DFT results

crystal & space group & theory & remark & total magnetic moment per formula unit [μB] \\
\hline
Mg$_{3}$Cu$_{3}$Ga$_{8}$ & Immm & DFT (r2SCAN) & - & 0.00 \\
MgOs$_{2}$O$_{6}$ & Pnn2 & hybrid DFT (HSE06) & - & 6.00 \\
CoAlF6 & R-3 & DFT (PBEsol) & another spin order may be lower & 4.0 \\
TlBiCl6 & C2 & vdW-DF3-opt2 & - & 0.00 \\
Li$_{2}$Pt$_{3}$S$_{4}$ & Immm & DFT (r2SCAN) & - & 0.00 \\
VTaO$_{4}$ & P$\bar{4}$m2 & DFT (PBEsol) & another spin order may be lower & 2.00 \\
VFeS$_{2}$F$_{2}$ & Pmm2 & LDA+U & another spin order may be lower & 6.37 \\
TiWO4 & C2/m & r2SCAN+rVV10 & - & 0.00 \\
Sr$_{8}$CaCu$_{7}$F$_{32}$ & Immm & r2SCAN+U & the magnetic order is undecided & 1.00 \\
Cu2HgSn2O4 & Pmn21 & r2SCAN+rVV10 & - & 0.00 \\
TiAg20Au15 & Pmm2 & DFT (PBEsol) & - & 0.00 \\
B3 beryllium sulphide & - & hybrid DFT (HSE06) & - & 0.00 \\
Cu$_{3}$FeSe$_{4}$ & P$\bar{4}$3m & AM05 & - & 3.00 \\
SrCeNiO$_{4}$ & I4mm & revTPSS & another spin order may be lower & 1.81 \\
NiBe$_{7}$Zn$_{4}$ & R$\bar{3}$m & DFT (r2SCAN) & - & 0.00 \\
Cd$_{2}$P$_{2}$O$_{7}$ (cadmium pyrophosphate) & C2/m & r2SCAN+rVV10 & - & 0.00 \\
Ca$_{3}$Cu$_{4}$Zn$_{4}$ & I$\bar{4}$3m & DFT (r2SCAN) & - & 0.00 \\
Y3VO6 & R3 & hybrid DFT (HSE06) & another spin order may be lower & 2.0 \\
MgMn2F6 & R-3 & SCAN+rVV10 & - & 10.00 \\
V$_{4}$Cr$_{2}$Ga$_{3}$C$_{3}$ & C2/c & DFT (r2SCAN) & - & 0.00 \\
SnGe$_{5}$ & P$\bar{1}$ & r2SCAN+rVV10 & - & 0.00 \\
AsN3S12Cl4 & Cm & r2SCAN+D4 & - & 0.00 \\
rutile CrO2 & P42/mnm & DFT (PBEsol) & - & 2.00 \\
FeCoBe2 & I4/mmm & DFT (r2SCAN) & - & 0.00 \\